Calculated properties

Task: estimate the DFT (r2SCAN) result for Nb$_{2}$Fe$_{5}$GeB$_{2}$ (space group P4/mbm).
Answer: unit-cell volume 221.0 Å³ and number of atoms in the cell 20

Q: What does DFT (r2SCAN) give for Heusler Fe2TiSn (space group Fm-3m)?
A: The unit cell volume (Z = 4) is 230.7 Å³ and the volume per atom is 14.42 Å³.